{"formula": "CdInAlSe3Te", "sg": "P1", "xc": "vdW-DF3-opt2", "unit cell volume [Å³]": 200.5, "number of formula units Z": 1}
{"formula": "VCrPt4", "sg": "Pmmm", "xc": "MACE-MPA-0 (machine-learned potential)", "unit cell volume [Å³]": 88.30, "number of atoms in the cell": 6}
{"formula": "tin dioxide (SnO2)", "sg": "I-42d", "xc": "GGA-PBE", "unit cell volume [Å³]": 258.0, "number of formula units Z": 4}
{"formula": "Y6MoO12", "sg": "R-3", "xc": "PET-MAD-S 1.6 (machine-learned potential)", "unit cell volume (hexagonal axes, 57 atoms) [Å³]": 768.7}